DFT results

PdTa [P4/nmm]
functional: r2SCAN meta-GGA
heat capacity C<sub>v</sub> at 50 K: 17.2 J/(mol K)
heat capacity C<sub>v</sub> at 100 K: 36.0 J/(mol K)
heat capacity C<sub>v</sub> at 200 K: 45.8 J/(mol K)
heat capacity C<sub>v</sub> at 298 K: 48.0 J/(mol K)
heat capacity C<sub>v</sub> at 600 K: 49.4 J/(mol K)
heat capacity C<sub>v</sub> at 1000 K: 49.8 J/(mol K)

xenotime-type AsO<sub>4</sub>Sc
functional: r2SCAN meta-GGA
heat capacity C<sub>v</sub> at 50 K: 10.8 J/(mol K)
heat capacity C<sub>v</sub> at 100 K: 42.0 J/(mol K)
heat capacity C<sub>v</sub> at 200 K: 84.6 J/(mol K)
heat capacity C<sub>v</sub> at 298 K: 107.4 J/(mol K)
heat capacity C<sub>v</sub> at 600 K: 135.0 J/(mol K)
heat capacity C<sub>v</sub> at 1000 K: 144.0 J/(mol K)

Ba2V2O7 [P-1]
functional: r2SCAN meta-GGA
heat capacity C<sub>v</sub> at 50 K: 56 J/(mol K)
heat capacity C<sub>v</sub> at 100 K: 113 J/(mol K)
heat capacity C<sub>v</sub> at 200 K: 175 J/(mol K)
heat capacity C<sub>v</sub> at 298 K: 209 J/(mol K)
heat capacity C<sub>v</sub> at 600 K: 251 J/(mol K)
heat capacity C<sub>v</sub> at 1000 K: 265 J/(mol K)

β-HfMo2O8 [C2/c]
functional: r2SCAN meta-GGA
heat capacity C<sub>v</sub> at 50 K: 34 J/(mol K)
heat capacity C<sub>v</sub> at 100 K: 86 J/(mol K)
heat capacity C<sub>v</sub> at 200 K: 157 J/(mol K)
heat capacity C<sub>v</sub> at 298 K: 198 J/(mol K)
heat capacity C<sub>v</sub> at 600 K: 248 J/(mol K)
heat capacity C<sub>v</sub> at 1000 K: 264 J/(mol K)

MnO<sub>8</sub>P<sub>2</sub> [C2/c]
functional: r2SCAN+U
heat capacity C<sub>v</sub> at 50 K: 18 J/(mol K)
heat capacity C<sub>v</sub> at 100 K: 57 J/(mol K)
heat capacity C<sub>v</sub> at 200 K: 126 J/(mol K)
heat capacity C<sub>v</sub> at 298 K: 170 J/(mol K)
heat capacity C<sub>v</sub> at 600 K: 233 J/(mol K)
heat capacity C<sub>v</sub> at 1000 K: 257 J/(mol K)

BaS3 [P21212]
functional: r2SCAN+rVV10
heat capacity C<sub>v</sub> at 50 K: 36.4 J/(mol K)
heat capacity C<sub>v</sub> at 100 K: 63.2 J/(mol K)
heat capacity C<sub>v</sub> at 200 K: 84.0 J/(mol K)
heat capacity C<sub>v</sub> at 298 K: 91.2 J/(mol K)
heat capacity C<sub>v</sub> at 600 K: 97.6 J/(mol K)
heat capacity C<sub>v</sub> at 1000 K: 98.8 J/(mol K)

NiPt2Se6 [C2/m]
functional: r2SCAN+rVV10
heat capacity C<sub>v</sub> at 50 K: 58.5 J/(mol K)
heat capacity C<sub>v</sub> at 100 K: 138.6 J/(mol K)
heat capacity C<sub>v</sub> at 200 K: 195.3 J/(mol K)
heat capacity C<sub>v</sub> at 298 K: 210.6 J/(mol K)
heat capacity C<sub>v</sub> at 600 K: 220.5 J/(mol K)
heat capacity C<sub>v</sub> at 1000 K: 223.2 J/(mol K)

Ba(SCN)Cl·H2O [Pnma]
functional: r2SCAN+rVV10
heat capacity C<sub>v</sub> at 50 K: 45.6 J/(mol K)
heat capacity C<sub>v</sub> at 100 K: 88.0 J/(mol K)
heat capacity C<sub>v</sub> at 200 K: 125.6 J/(mol K)
heat capacity C<sub>v</sub> at 298 K: 142.4 J/(mol K)
heat capacity C<sub>v</sub> at 600 K: 163.2 J/(mol K)
heat capacity C<sub>v</sub> at 1000 K: 175.2 J/(mol K)

LiPd [P-6m2]
functional: r2SCAN meta-GGA
heat capacity C<sub>v</sub> at 50 K: 11.0 J/(mol K)
heat capacity C<sub>v</sub> at 100 K: 24.6 J/(mol K)
heat capacity C<sub>v</sub> at 200 K: 38.8 J/(mol K)
heat capacity C<sub>v</sub> at 298 K: 44.0 J/(mol K)
heat capacity C<sub>v</sub> at 600 K: 48.2 J/(mol K)
heat capacity C<sub>v</sub> at 1000 K: 49.4 J/(mol K)

CoO<sub>14</sub>S<sub>2</sub>Tb<sub>2</sub>Te<sub>2</sub> [P-1]
functional: r2SCAN+U
heat capacity C<sub>v</sub> at 50 K: 76 J/(mol K)
heat capacity C<sub>v</sub> at 100 K: 178 J/(mol K)
heat capacity C<sub>v</sub> at 200 K: 300 J/(mol K)
heat capacity C<sub>v</sub> at 298 K: 370 J/(mol K)
heat capacity C<sub>v</sub> at 600 K: 466 J/(mol K)
heat capacity C<sub>v</sub> at 1000 K: 500 J/(mol K)

CoF<sub>6</sub>FeNi [P4<sub>2</sub>nm]
functional: r2SCAN+U
heat capacity C<sub>v</sub> at 50 K: 29.7 J/(mol K)
heat capacity C<sub>v</sub> at 100 K: 88.2 J/(mol K)
heat capacity C<sub>v</sub> at 200 K: 161.1 J/(mol K)
heat capacity C<sub>v</sub> at 298 K: 190.8 J/(mol K)
heat capacity C<sub>v</sub> at 600 K: 215.1 J/(mol K)
heat capacity C<sub>v</sub> at 1000 K: 221.4 J/(mol K)

ZnAl2TeSe3 [P1]
functional: r2SCAN+rVV10
heat capacity C<sub>v</sub> at 50 K: 55.3 J/(mol K)
heat capacity C<sub>v</sub> at 100 K: 103.6 J/(mol K)
heat capacity C<sub>v</sub> at 200 K: 146.3 J/(mol K)
heat capacity C<sub>v</sub> at 298 K: 160.3 J/(mol K)
heat capacity C<sub>v</sub> at 600 K: 170.8 J/(mol K)
heat capacity C<sub>v</sub> at 1000 K: 172.9 J/(mol K)

Bi<sub>2</sub>CaO<sub>4</sub> [C2/m]
functional: r2SCAN meta-GGA
heat capacity C<sub>v</sub> at 50 K: 37.1 J/(mol K)
heat capacity C<sub>v</sub> at 100 K: 73.5 J/(mol K)
heat capacity C<sub>v</sub> at 200 K: 125.3 J/(mol K)
heat capacity C<sub>v</sub> at 298 K: 147.7 J/(mol K)
heat capacity C<sub>v</sub> at 600 K: 167.3 J/(mol K)
heat capacity C<sub>v</sub> at 1000 K: 171.5 J/(mol K)
measured: Bi2CaO4 (C2/c): heat capacity = 151.3 J/(mol K) (298.15 K)

Dy3GaS6 [Cmc21]
functional: r2SCAN meta-GGA
heat capacity C<sub>v</sub> at 50 K: 63 J/(mol K)
heat capacity C<sub>v</sub> at 100 K: 138 J/(mol K)
heat capacity C<sub>v</sub> at 200 K: 207 J/(mol K)
heat capacity C<sub>v</sub> at 298 K: 228 J/(mol K)
heat capacity C<sub>v</sub> at 600 K: 244 J/(mol K)
heat capacity C<sub>v</sub> at 1000 K: 247 J/(mol K)

AgAlSeTe [Cc]
functional: r2SCAN+rVV10
heat capacity C<sub>v</sub> at 50 K: 41.2 J/(mol K)
heat capacity C<sub>v</sub> at 100 K: 66.8 J/(mol K)
heat capacity C<sub>v</sub> at 200 K: 86.8 J/(mol K)
heat capacity C<sub>v</sub> at 298 K: 93.2 J/(mol K)
heat capacity C<sub>v</sub> at 600 K: 98.0 J/(mol K)
heat capacity C<sub>v</sub> at 1000 K: 99.2 J/(mol K)

ordered Mg<sub>0.5</sub>Zn<sub>0.5</sub>O [Pna2<sub>1</sub>]
functional: r2SCAN meta-GGA
heat capacity C<sub>v</sub> at 50 K: 5.0 J/(mol K)
heat capacity C<sub>v</sub> at 100 K: 14.2 J/(mol K)
heat capacity C<sub>v</sub> at 200 K: 29.4 J/(mol K)
heat capacity C<sub>v</sub> at 298 K: 38.0 J/(mol K)
heat capacity C<sub>v</sub> at 600 K: 46.4 J/(mol K)
heat capacity C<sub>v</sub> at 1000 K: 48.6 J/(mol K)

Ca<sub>6</sub>GeSn<sub>2</sub> [P-62m]
functional: r2SCAN meta-GGA
heat capacity C<sub>v</sub> at 50 K: 89.1 J/(mol K)
heat capacity C<sub>v</sub> at 100 K: 167.4 J/(mol K)
heat capacity C<sub>v</sub> at 200 K: 207.0 J/(mol K)
heat capacity C<sub>v</sub> at 298 K: 216.0 J/(mol K)
heat capacity C<sub>v</sub> at 600 K: 222.3 J/(mol K)
heat capacity C<sub>v</sub> at 1000 K: 224.1 J/(mol K)

Y3IrO6 [R-3]
functional: r2SCAN meta-GGA
heat capacity C<sub>v</sub> at 50 K: 29 J/(mol K)
heat capacity C<sub>v</sub> at 100 K: 82 J/(mol K)
heat capacity C<sub>v</sub> at 200 K: 159 J/(mol K)
heat capacity C<sub>v</sub> at 298 K: 198 J/(mol K)
heat capacity C<sub>v</sub> at 600 K: 234 J/(mol K)
heat capacity C<sub>v</sub> at 1000 K: 244 J/(mol K)

Y(HCO<sub>2</sub>)<sub>3</sub> [R3m]
functional: r2SCAN meta-GGA
heat capacity C<sub>v</sub> at 50 K: 26 J/(mol K)
heat capacity C<sub>v</sub> at 100 K: 84 J/(mol K)
heat capacity C<sub>v</sub> at 200 K: 144 J/(mol K)
heat capacity C<sub>v</sub> at 298 K: 173 J/(mol K)
heat capacity C<sub>v</sub> at 600 K: 233 J/(mol K)
heat capacity C<sub>v</sub> at 1000 K: 273 J/(mol K)

N<sub>3</sub>PZr [C2/c]
functional: r2SCAN meta-GGA
heat capacity C<sub>v</sub> at 50 K: 7.5 J/(mol K)
heat capacity C<sub>v</sub> at 100 K: 24.5 J/(mol K)
heat capacity C<sub>v</sub> at 200 K: 56.5 J/(mol K)
heat capacity C<sub>v</sub> at 298 K: 78.0 J/(mol K)
heat capacity C<sub>v</sub> at 600 K: 107.5 J/(mol K)
heat capacity C<sub>v</sub> at 1000 K: 117.5 J/(mol K)

AgLa<sub>3</sub>Se<sub>7</sub>Sn [P6<sub>3</sub>]
functional: r2SCAN+rVV10
heat capacity C<sub>v</sub> at 50 K: 130 J/(mol K)
heat capacity C<sub>v</sub> at 100 K: 227 J/(mol K)
heat capacity C<sub>v</sub> at 200 K: 277 J/(mol K)
heat capacity C<sub>v</sub> at 298 K: 289 J/(mol K)
heat capacity C<sub>v</sub> at 600 K: 296 J/(mol K)
heat capacity C<sub>v</sub> at 1000 K: 299 J/(mol K)

MnSe<sub>3</sub>Zr [C2/m]
functional: r2SCAN meta-GGA
heat capacity C<sub>v</sub> at 50 K: 50.5 J/(mol K)
heat capacity C<sub>v</sub> at 100 K: 91.5 J/(mol K)
heat capacity C<sub>v</sub> at 200 K: 114.5 J/(mol K)
heat capacity C<sub>v</sub> at 298 K: 120.0 J/(mol K)
heat capacity C<sub>v</sub> at 600 K: 123.5 J/(mol K)
heat capacity C<sub>v</sub> at 1000 K: 124.5 J/(mol K)

Ba<sub>2</sub>F<sub>6</sub>Sr [Immm]
functional: r2SCAN meta-GGA
heat capacity C<sub>v</sub> at 50 K: 49.5 J/(mol K)
heat capacity C<sub>v</sub> at 100 K: 126.0 J/(mol K)
heat capacity C<sub>v</sub> at 200 K: 189.0 J/(mol K)
heat capacity C<sub>v</sub> at 298 K: 207.0 J/(mol K)
heat capacity C<sub>v</sub> at 600 K: 219.6 J/(mol K)
heat capacity C<sub>v</sub> at 1000 K: 223.2 J/(mol K)

Zn2MnO4 [P4322]
functional: r2SCAN+U
heat capacity C<sub>v</sub> at 50 K: 16.1 J/(mol K)
heat capacity C<sub>v</sub> at 100 K: 49.0 J/(mol K)
heat capacity C<sub>v</sub> at 200 K: 102.9 J/(mol K)
heat capacity C<sub>v</sub> at 298 K: 132.3 J/(mol K)
heat capacity C<sub>v</sub> at 600 K: 161.7 J/(mol K)
heat capacity C<sub>v</sub> at 1000 K: 170.1 J/(mol K)

ZnScAlO4 [Imma]
functional: r2SCAN meta-GGA
heat capacity C<sub>v</sub> at 50 K: 10.5 J/(mol K)
heat capacity C<sub>v</sub> at 100 K: 39.2 J/(mol K)
heat capacity C<sub>v</sub> at 200 K: 94.5 J/(mol K)
heat capacity C<sub>v</sub> at 298 K: 127.4 J/(mol K)
heat capacity C<sub>v</sub> at 600 K: 160.3 J/(mol K)
heat capacity C<sub>v</sub> at 1000 K: 169.4 J/(mol K)

Hg2GeSe4 [I-4]
functional: r2SCAN+rVV10
heat capacity C<sub>v</sub> at 50 K: 79.1 J/(mol K)
heat capacity C<sub>v</sub> at 100 K: 128.8 J/(mol K)
heat capacity C<sub>v</sub> at 200 K: 159.6 J/(mol K)
heat capacity C<sub>v</sub> at 298 K: 167.3 J/(mol K)
heat capacity C<sub>v</sub> at 600 K: 172.9 J/(mol K)
heat capacity C<sub>v</sub> at 1000 K: 173.6 J/(mol K)

Cu(AsF6)2 [P-1]
functional: r2SCAN+rVV10
heat capacity C<sub>v</sub> at 50 K: 58 J/(mol K)
heat capacity C<sub>v</sub> at 100 K: 130 J/(mol K)
heat capacity C<sub>v</sub> at 200 K: 234 J/(mol K)
heat capacity C<sub>v</sub> at 298 K: 288 J/(mol K)
heat capacity C<sub>v</sub> at 600 K: 346 J/(mol K)
heat capacity C<sub>v</sub> at 1000 K: 363 J/(mol K)

O<sub>3</sub>ScY [R-3]
functional: r2SCAN meta-GGA
heat capacity C<sub>v</sub> at 50 K: 10.5 J/(mol K)
heat capacity C<sub>v</sub> at 100 K: 35.5 J/(mol K)
heat capacity C<sub>v</sub> at 200 K: 78.0 J/(mol K)
heat capacity C<sub>v</sub> at 298 K: 98.5 J/(mol K)
heat capacity C<sub>v</sub> at 600 K: 117.0 J/(mol K)
heat capacity C<sub>v</sub> at 1000 K: 122.0 J/(mol K)

CsNaPH [P3m1]
functional: r2SCAN+rVV10
heat capacity C<sub>v</sub> at 50 K: 37.2 J/(mol K)
heat capacity C<sub>v</sub> at 100 K: 60.4 J/(mol K)
heat capacity C<sub>v</sub> at 200 K: 78.4 J/(mol K)
heat capacity C<sub>v</sub> at 298 K: 84.8 J/(mol K)
heat capacity C<sub>v</sub> at 600 K: 90.8 J/(mol K)
heat capacity C<sub>v</sub> at 1000 K: 94.4 J/(mol K)

alpha-Zr [P6<sub>3</sub>/mmc]
functional: r2SCAN meta-GGA
heat capacity C<sub>v</sub> at 50 K: 9.4 J/(mol K)
heat capacity C<sub>v</sub> at 100 K: 18.5 J/(mol K)
heat capacity C<sub>v</sub> at 200 K: 23.0 J/(mol K)
heat capacity C<sub>v</sub> at 298 K: 24.1 J/(mol K)
heat capacity C<sub>v</sub> at 600 K: 24.7 J/(mol K)
heat capacity C<sub>v</sub> at 1000 K: 24.9 J/(mol K)
measured: heat capacity = 26.4 J/(mol K) (273 to 373 K, mean over range)

YAg2 [I4/mmm]
functional: r2SCAN meta-GGA
heat capacity C<sub>v</sub> at 50 K: 37.8 J/(mol K)
heat capacity C<sub>v</sub> at 100 K: 60.9 J/(mol K)
heat capacity C<sub>v</sub> at 200 K: 70.8 J/(mol K)
heat capacity C<sub>v</sub> at 298 K: 72.9 J/(mol K)
heat capacity C<sub>v</sub> at 600 K: 74.4 J/(mol K)
heat capacity C<sub>v</sub> at 1000 K: 74.7 J/(mol K)

B<sub>36</sub>CCa<sub>2</sub>Si<sub>9</sub> [Cm]
functional: r2SCAN meta-GGA
heat capacity C<sub>v</sub> at 50 K: 19 J/(mol K)
heat capacity C<sub>v</sub> at 100 K: 120 J/(mol K)
heat capacity C<sub>v</sub> at 200 K: 394 J/(mol K)
heat capacity C<sub>v</sub> at 298 K: 638 J/(mol K)
heat capacity C<sub>v</sub> at 600 K: 994 J/(mol K)
heat capacity C<sub>v</sub> at 1000 K: 1118 J/(mol K)